- crystalline TaZrN2/a-ZrO2 stack, with 7 interfacial O atoms per nm²: r2SCAN with HSE06 band edges (remark: a learned potential made the glass; doubtful) hole barrier 3.496 eV
- crystalline AlTi/a-ZrO2 stack, with 7 interfacial O atoms per nm²: r2SCAN with HSE06 band edges (remark: a learned potential made the glass; doubtful) hole barrier 4.166 eV
- In3Be/a-ZrO2 stack: r2SCAN with HSE06 band edges (remark: a learned potential made the glass; doubtful) hole barrier 4.123 eV
- crystalline AlIr/a-HfO2 stack: r2SCAN with HSE06 band edges (remark: a learned potential made the glass; doubtful) hole barrier 3.881 eV